Simulation summary

[EAM (force field)] Ti6MoFe (I4/mmm, no. 139), +2.25% uniaxial strain parallel to [001]: strain energy per atom = 0.634 meV per atom, uniaxial stress (tension positive) = 0.488 GPa
[r2SCAN] Sn2HfGeN4 (Cm, no. 8), +2% uniaxial strain parallel to [010]: strain energy per atom = 3.410 meV per atom, uniaxial stress (tension positive) = 3.520 GPa
[r2SCAN] Lu2Sc6SbAs7 (Imm2), -1% uniaxial strain along [010]: strain energy per atom = 1.239 meV per atom, uniaxial stress (tension positive) = -1.853 GPa
[PBEsol] K2CdTiO4 (I-4, no. 82), applied [001]–[110] shear of +2.25%: strain energy per atom = 0.641 meV per atom, stress in shear = 0.528 GPa